Within PET-MAD-S 1.6 (machine-learned potential), ScRuSi (P-62m) is found to have a cell volume of 138.0 Å³ and a number of formula units Z of 3.
MoSi3 (I4/mmm) was studied in DFT (r2SCAN), where its unit cell volume (Z = 4) equals 245.4 Å³ and its volume per atom equals 15.34 Å³.
Within hybrid DFT (HSE06), Al₄Te₃Se₃ (No. 8) is found to have a unit cell volume of 611.1 Å³, a number of formula units Z of 2 and a volume per atom of 30.56 Å³.
Sr₂HfTiO₆ (No. 87) was studied in MACE-MPA-0 (machine-learned potential), where its unit cell volume equals 261.7 Å³ and its number of formula units Z equals 2.
Within r2SCAN+D3(BJ), TaNi₂S₃ (No. 11) is found to have a unit-cell volume (12 atoms) of 202.1 Å³.
Within SevenNet-0 (machine-learned potential), NiPd3Si8 (Pm-3m) is found to have a cell volume V of 190.4 Å³ and a number of atoms in the cell of 12.
YCoAgB₂ (No. 119) was studied in PET-OMat-S (machine-learned potential), where its unit cell volume (10 atoms) equals 127.9 Å³.
Within vdW-DF3-opt1, BaSeS (No. 63) is found to have a cell volume V (12 atoms) of 352.2 Å³ and a volume per atom of 29.35 Å³.
GaSbS₂ (No. 13) was studied in DFT (PBEsol), where its cell volume equals 170.8 Å³, its number of atoms in the cell equals 8 and its volume per atom equals 21.35 Å³.
Within DFT (PBEsol), Rb₄Pb₃P₄S₁₅ (No. 1) is found to have a cell volume of 713.4 Å³ and a number of atoms in the cell of 26.
Within optB86b-vdW, Ba₂Au (No. 164) is found to have a volume of the unit cell (Z = 1) of 142.1 Å³.
Within vdW-DF3-opt1, Ca₃SnSe₄ (No. 123) is found to have a unit-cell volume of 206.7 Å³ and a number of atoms in the cell of 8.